Calculated properties

r2SCAN meta-GGA run on RuCu2Ga7 (space group #128) finished: unit cell volume (40 atoms) = 612.8 Å³, volume per atom = 15.32 Å³
DFT (PBEsol) run on ZnCdH2O2F2 (space group #6) finished: unit cell volume (8 atoms) = 80.91 Å³
SevenNet-l3i5 (machine-learned potential) run on LiMgPtSn (space group #216) finished: unit cell volume (16 atoms) = 274.5 Å³
r2SCAN+rVV10 run on C10H8N6O4Tl2 (space group P21/c) finished: unit cell volume = 664.8 Å³, number of atoms in the cell = 60
r2SCAN+rVV10 run on SrPbHg2O2S2 (space group #156) finished: unit cell volume = 172.8 Å³, number of formula units Z = 1, volume per atom = 21.60 Å³
DFT (PBE) run on cristobalite-like BPO4 finished: unit cell volume = 130.4 Å³, number of formula units Z = 2
r2SCAN meta-GGA run on K2Au7Zn3 (space group P-6m2) finished: unit cell volume (12 atoms) = 248.6 Å³
r2SCAN meta-GGA run on YPd5Te (space group #123) finished: unit cell volume (Z = 1) = 128.3 Å³